{"compound": "AlB4Sb5", "space_group": "Imm2", "method": "r²SCAN", "conventional cell volume (Z = 2) [Å³]": 404.1}
{"compound": "SnTe4", "space_group": "I4_1/a", "method": "r2SCAN+rVV10", "conventional cell volume (80 atoms) [Å³]": 2775}
{"compound": "AuCu3", "space_group": "I4/mmm", "method": "GGA-PBEsol", "conventional cell volume (Z = 2) [Å³]": 102.7}
{"compound": "ZrSnGeSiO8", "space_group": "Imm2", "method": "r²SCAN", "conventional cell volume [Å³]": 252.4, "number of formula units Z": 2}